First-principles data

- Ag3Zn2F8 (C2/m): HSE06 theoretical bandgap 0.7 eV
- R-3 ZnPdF6(01-12) on R-3m CdCN2(01-12): r2SCAN+rVV10 with HSE06 band edges valence band offset ΔEv (positive if lower in the substrate) -3.06 eV, conduction band offset ΔEc (positive if lower in the substrate) -2.75 eV
- TiZnIn2 (P4/mmm), in the unit cell of ScZnIn2: r2SCAN (remark: doubtful) mean magnitude of the group velocity on the Fermi surface 5.700 10⁵ m/s
- PdSe2 (P21/c), Se vacancy, in the growth that favours it most: r2SCAN+rVV10 with HSE06 band edges energy of defect formation with the Fermi level at the gap centre 1.94 eV
- zinc-blende BeSe (F-43m), under biaxial strain of -2% in the (111) plane: PET-OMat-S+D3(BJ) (machine-learned potential) volume per atom 16 Å³/atom
- CsPd2F5 (Imma): r2SCAN phonon cut-off frequency ν_max 562 cm-1, highest longitudinal-optic mode frequency at the Brillouin zone centre 562 cm-1, average phonon frequency ⟨ω⟩ 225 cm-1, equivalent Debye temperature for the first phonon frequency moment 432 K, width of the largest phonon bandgap 42 cm-1, zero-point energy (ZPE) 41.9 meV atom⁻¹
- CeCuSb2 (P4/nmm): r2SCAN Ce 5d partial density of states at the Fermi level per eV per Ce atom 0.18, Ce 4f partial density of states at the Fermi level per eV per Ce atom 1.05, Cu 3d partial density of states at the Fermi level per eV per Cu atom 0.082, Sb 5s partial density of states at the Fermi level per eV per Sb atom 0.021, Sb 5p partial density of states at the Fermi level per eV per Sb atom 0.26
- RhCu5 (Cmmm): r2SCAN frequency of the lowest Γ-point optical mode (negative values denote imaginary frequencies) 144.1 cm-1
- CdS (P63mc), Cd self-interstitial (Cd_i): r2SCAN+rVV10 with HSE06 band edges (remark: further charges may be stable) E(+2/+1) - E_VBM 1.76 eV, E_CBM - E(+2/+1) 0.42 eV, E(+1/0) - E_VBM 1.99 eV, E_CBM - E(+1/0) 0.20 eV
- Tl2SrUBr8 (P-1): r2SCAN+U effective mass of electrons at an angle of 3° to the crystallographic b axis 19 mₑ
- Ir2RhCo4Ni (P4/mmm): PBEsol+DMFT maximum PM-phase persistent d-shell moment 0.489 μ_B, max. instantaneous d moment 1.578 μ_B
- Sn2Nb2O5 (P21/c): r2SCAN+rVV10 volume per atom 16 Å³/atom
- CaCu2Sn2 (C2/m), (100) facet, terminated by a half layer of Ca over Sn: r2SCAN mean tensile surface stress (τ11 + τ22)/2 -0.5 N/m
- Ti4O5 (I4/m): r2SCAN, harmonic lowest zone-centre optical mode frequency calculated with r2SCAN (negative if imaginary) 46 cm-1, maximum Γ-point phonon frequency ω_max (r²SCAN, no non-analytic term correction) 605 cm-1, minimum r2SCAN phonon frequency at cell-doubling zone-boundary points (negative if imaginary) -115 cm-1, frequency of the most unstable phonon mode from r2SCAN (negative, or 0 if all modes are stable) -115 cm-1, max. phonon freq. (r2SCAN) 611 cm-1
- SrGeN2 (P21/c): r2SCAN average Bader volume per Sr atom 17.6 Å3, average Bader volume per Ge atom 9.2 Å3, average Bader volume per N atom 17.0 Å3
- Ca2PtSn (P21/m): r2SCAN Pt 5d orbital occupancy per atom 9.4, centroid of the occupied Pt 5d PDOS (EF = 0) -2.88 eV, Sn 5s orbital occupancy per atom 1.6, centroid of the occupied Sn 5s PDOS (EF = 0) -7.44 eV, Sn 5p orbital occupancy per atom 3.8, centroid of the occupied Sn 5p PDOS (EF = 0) -1.99 eV
- KPt5 (P6/mmm): r2SCAN spectral width of the hyperbolic regime 0.00 eV, average imaginary part of the interband relative permittivity (800–2500 nm) 52
- SrCo2Al5 (Immm): r2SCAN average Bader charge of Sr 1.32 e, average Bader charge of Co -3.75 e, average Bader charge of Al 1.24 e
- CaLaSi2 (Pmc21): r2SCAN μ_Ca 0.05 μ_B, μ_La 0.10 μ_B
- kyawthuite (BiSbO4) (C2/c), electrons as charge carriers: r2SCAN with spin–orbit coupling S (600 K, doping 1e+18 cm⁻³) -603 uV/K, S (600 K, doping 1e+19 cm⁻³) -405 uV/K, S (600 K, doping 1e+20 cm⁻³) -212 uV/K, S (600 K, doping 1e+21 cm⁻³) -61 uV/K
- Na2GaMoO4 (R-3m): r2SCAN+U largest atomic magnetic moment 1.67 μ_B, net magnetization 0.00 T, magnetic energy difference ΔE = E_other − EFM (lowest-energy other order) -305 meV per magnetic atom
- V2MoCr2 (R-3m): r2SCAN R at λ = 450 nm 58 %, R at λ = 550 nm 61 %, R at λ = 633 nm 60 %, R at λ = 650 nm 60 %
- AsIn2AlO6 (R3): HSE06 theoretical min. direct gap 3.992 eV
- Ba2BiGa11O20 (Cm): r2SCAN shifted to the HSE06 gap optical absorption edge at 1 μm⁻¹ (direct transitions only) 5.01 eV, theoretical E_onset − Eg 0.07 eV, optical absorption edge at 10 μm⁻¹ (direct transitions only) 5.29 eV, 589 nm absorption coefficient due to k-conserving transitions 0.00 per μm, ideal PCE at 0.5 μm absorber thickness (direct transitions only) 0.0 %
- VNi9Sn2 (P4/mmm): r2SCAN shear modulus G 91.4 GPa, modulus of elasticity in tension 238 GPa, Poisson's ratio ν 0.30, calculated density 9.44 g/cm3, incompressibility K 201 GPa, universal anisotropy index A^U 0.37
- LaMg3As3 (P63/mmc): r2SCAN+rVV10 centroid of the occupied As 4p PDOS (E_VBM = 0) -1.73 eV
- Ba2BiMgO6 (Fm-3m): r2SCAN NN Mg–O separation 2.08 Å, NN Bi–O separation 2.09 Å, NN Ba–O separation 2.95 Å
- Ta4CuGa (I422): r2SCAN (remark: metallic, and in good metals electrons carry most of the heat) electronic thermal conductivity LσT at 300 K (Wiedemann–Franz) 12 W/mK, ratio of bulk modulus to shear modulus 1.82, speed of sound (longitudinal) 5.00 km s⁻¹, transverse acoustic velocity 2.82 km s⁻¹, mean acoustic wave velocity 3.13 km s⁻¹, θD 368 K, glass limit of κ_lat 0.92 W/mK
- double perovskite Ca2GaTaO6, 300 K: r2SCAN lattice thermal conductivity κL in the a direction 5.7 W/mK, lattice thermal conductivity along the b axis 5.4 W/mK, lattice thermal conductivity along [001] 5.8 W/mK
- InAlSb2 (R3m), mobile holes (h⁺): r2SCAN with spin–orbit coupling (remark: The undoped crystal's own electrons and holes change the coefficient by 10 μV/K or more up to 10¹⁸ per cm³ at 900 K, and the second set's often at heavier doping and lower temperature too. Those values hang on the gap, and on giving electrons and holes the same relaxation time. r2SCAN usually makes a gap too narrow. HSE06 gives these bands a gap of 0.91 eV) maximum S²σ/τ at 300 K for abs(S) ≥ 100 μV/K 3.5 ×10¹⁰ W/(m K² s), maximum S²σ/τ at 600 K for abs(S) ≥ 100 μV/K 15 ×10¹⁰ W/(m K² s)
- WFeB2 (Pnma): r2SCAN formation enthalpy -0.2 eV atom⁻¹
- V20GaSi4C7 (Cmm2), (201) facet: r2SCAN surface energy per unit area 2.7 J m-2